DFT results

compound & space group & method & remark & result \\
\hline
BrCl$_3$CoCu & P1, No. 1 & PBEsol & doubtful & cell volume V (Z = 1) 151.7 Å³; volume per atom 25.29 Å³ \\
Ir$_7$Pb$_6$Y$_4$ & Im$\bar{3}$m, No. 229 & PET-OMAD-S (machine-learned potential) & - & cell volume V (34 atoms) 684.1 Å³ \\
Cr3AlC2 MAX phase & P63/mmc & PBEsol & - & cell volume V 120.5 Å³; number of formula units Z 2; volume per atom 10.04 Å³ \\
ScAgTe2 & P-421m & HSE06 & - & cell volume V 214.3 Å³; number of atoms in the cell 8 \\
MgTi$_2$ & I4/mmm, No. 139 & MS0 & - & cell volume V 113.3 Å³; number of formula units Z 2; volume per atom 18.88 Å³ \\
CdSe$_3$TeZn$_3$ & P3m1, No. 156 & LDA & - & cell volume V 192.1 Å³; number of formula units Z 1 \\
S$_4$SeTeW$_3$ & Cm, No. 8 & PET-OMat-S+D3(BJ) (machine-learned potential) & - & cell volume V (18 atoms) 349.1 Å³ \\
Rb2LiFeF6 & P-3m1 & PBE+U & - & cell volume V (Z = 1) 162.7 Å³ \\
O$_8$SnZr$_3$ & P1, No. 1 & r2SCAN & - & cell volume V 142.3 Å³; number of formula units Z 1 \\
Pb$_5$S$_4$Se$_2$Sn & P1, No. 1 & PBEsol & - & cell volume V (Z = 1) 314.6 Å³; volume per atom 26.22 Å³ \\
MoSi2-type AlAu$_2$ & I4/mmm, No. 139 & MACE-MPA-0 (machine-learned potential) & - & cell volume V (Z = 2) 101.6 Å³ \\
thallium arsenic selenide & R3m, No. 160 & PET-MAD-S 1.6 (machine-learned potential) & - & cell volume V (hexagonal axes) 640.0 Å³; number of formula units Z 3 \\